First-principles data

IrCo2PtAl4 [R-3m] was studied in HISS, where its magnetization M equals 0.32 μB per atom.
Within DFT-r2SCAN, CeNiH4 [P21/m] is found to have a magnetization M of 0.17 μB per atom.
Within DFT-HSE06, CoFeBi2O8 [Cmmm] is found to have a magnetization M of 0.41 μB per atom.
MgTi2S4 [C2] was studied in DFT-r2SCAN, where its magnetization M equals 0.00 μB per atom.
The (100) surface of Sr2CuCrO3S [P4/nmm] (film thickness 3.9 Å) was studied in DFT-HSE06, where its magnetization M equals 0.38 μB per atom.
BiSbO3(SeO4) [P-3] was studied in r²SCAN+rVV10, where its magnetization M equals 0.00 μB per atom.
When unstrained TiCo2Ga (L2_1, Fm-3m) is measured, the saturation moment per atom is 0.188 μB. L21 TiCo2Ga ((001) plane strained biaxially by +4.5%, remaining dimensions unchanged) was studied in DFT (LDA), where its magnetization M equals 0.19 μB per atom.
RhPtGa [Pnma] was studied in DFT-r2SCAN, where its magnetization M equals 0.00 μB per atom.
LiMnN [Pmn21] was studied in AM05+SOC, where its magnetization M equals 0.30 μB per atom.
NaAg2CrCl6 [P21/c] was studied in r²SCAN+U, where its magnetization M equals 0.30 μB per atom.
Ru3Co2 [I4/mmm] (-2.4% strain applied along the [001] axis) was studied in DFT-PBEsol (remark: doubtful), where its magnetization M equals 0.49 μB per atom.
Within r²SCAN+U, Hf2GeO6 [P321] is found to have a magnetization M of 0.00 μB per atom.
Within DFT-r2SCAN, NbWSi4N8 [Pmma] is found to have a magnetization M of 0.00 μB per atom.
VNbSe2Te2 [P-6m2] was studied in rev-vdW-DF2, where its magnetization M equals 0.15 μB per atom.
VW3Se8 [P-6m2] was studied in r²SCAN+rVV10, where its magnetization M equals 0.08 μB per atom.
CeH2I3 [P-1] was studied in r²SCAN+rVV10, where its magnetization M equals 0.17 μB per atom.